First-principles data

Compound & Functional & Remark & Result \\
\hline
interface of Al$_{0.375}$Ga$_{0.625}$As$_{0.375}$P$_{0.625}$ with In$_{0.0625}$Al$_{0.9375}$As$_{0.125}$P$_{0.875}$, coherently strained to (001)-oriented GaAs & HSE06 + spin-orbit coupling & - & conduction band step from the first layer to the second layer -0.336 eV; valence band step from the second layer to the first layer 0.430 eV; calculated band gap of the first layer 1.82 eV; calculated band gap of the second layer 1.92 eV \\
interface of CdSe$_{1-x}$Te$_{x}$ (x = 0.875) with Hg$_{x}$Mg$_{1-x}$Te (x = 0.375), coherently strained to (110)-oriented MgTe & HSE06 + spin-orbit coupling & - & conduction band step from the first layer to the second layer 0.134 eV; valence band step from the second layer to the first layer 0.145 eV; calculated band gap of the first layer 1.17 eV; calculated band gap of the second layer 1.45 eV \\
interface of Al$_{x}$Ga$_{1-x}$Sb (x = 0.1875) with Al$_{x}$Ga$_{1-x}$Sb (x = 0.6875), coherently strained to (001)-oriented GaSb & HSE06 + spin-orbit coupling & - & conduction band step from the first layer to the second layer 0.314 eV; valence band step from the second layer to the first layer 0.222 eV; calculated band gap of the first layer 0.800 eV; calculated band gap of the second layer 1.34 eV \\
interface of Cd$_{x}$Mg$_{1-x}$Te (x = 0.5) with MgTe, coherently strained to (001)-oriented MgTe & HSE06 + spin-orbit coupling & - & conduction band step from the first layer to the second layer 0.544 eV; valence band step from the second layer to the first layer 0.373 eV; calculated band gap of the first layer 2.085 eV; calculated band gap of the second layer 3.003 eV \\
Zn0.375Cd0.625Se/Cd0.6875Mg0.3125S0.875Te0.125 on InP(001) & HSE06 + spin-orbit coupling & - & conduction band step from the first layer to the second layer 0.216 eV; valence band step from the second layer to the first layer 0.301 eV; calculated band gap of the first layer 1.62 eV; calculated band gap of the second layer 2.14 eV \\
interface of SrHfO$_{3}$ with LaInO$_{3}$, coherently strained to (001)-oriented SrHfO$_{3}$ & a dielectric-dependent hybrid + spin-orbit coupling & this method failed a lab check: barrier for electrons & conduction band step from the first layer to the second layer -0.958 eV \\
interface of CdSe with CdSe$_{1-x}$Te$_{x}$ (x = 0.125), coherently strained to (001)-oriented CdSe$_{0.9375}$Te$_{0.0625}$ & HSE06 + spin-orbit coupling & - & conduction band step from the first layer to the second layer 0.0460 eV; valence band step from the second layer to the first layer -0.177 eV; calculated band gap of the first layer 1.37 eV; calculated band gap of the second layer 1.24 eV \\
interface of Al$_{0.125}$Ga$_{0.875}$As$_{0.875}$P$_{0.125}$ with AlAs, coherently strained to (110)-oriented GaAs & HSE06 + spin-orbit coupling & - & conduction band step from the first layer to the second layer -0.016 eV; valence band step from the second layer to the first layer 0.467 eV; calculated band gap of the first layer 1.518 eV; calculated band gap of the second layer 1.969 eV \\
AlAs0.5Sb0.5/AlAs0.4375Sb0.5625 on AlAs0.5Sb0.5(001) & HSE06 + spin-orbit coupling & - & conduction band step from the first layer to the second layer 0.0365 eV; valence band step from the second layer to the first layer -0.0858 eV; calculated band gap of the first layer 1.57 eV; calculated band gap of the second layer 1.52 eV \\
interface of In$_{x}$Ga$_{1-x}$P (x = 0.875) with In$_{x}$Al$_{1-x}$As (x = 0.6875), coherently strained to (001)-oriented InP & HSE06 + spin-orbit coupling & - & conduction band step from the first layer to the second layer -0.048 eV; valence band step from the second layer to the first layer -0.294 eV; calculated band gap of the first layer 1.345 eV; calculated band gap of the second layer 1.003 eV \\
interface of Si$_{1-x}$Ge$_{x}$ (x = 0.8125) with Ge, coherently strained to (001)-oriented Si$_{0.25}$Ge$_{0.75}$ & HSE06 + spin-orbit coupling & - & conduction band step from the first layer to the second layer -0.035 eV; valence band step from the second layer to the first layer -0.194 eV; calculated band gap of the first layer 0.932 eV; calculated band gap of the second layer 0.704 eV \\
interface of BiSc$_{0.25}$Al$_{0.75}$O$_3$ with AgSbO$_3$, (001) orientation, at the in-plane lattice constant of AgSbO$_3$ & a dielectric-dependent hybrid + spin-orbit coupling & this method failed a lab check: barrier for electrons & conduction band step from the first layer to the second layer -2.059 eV \\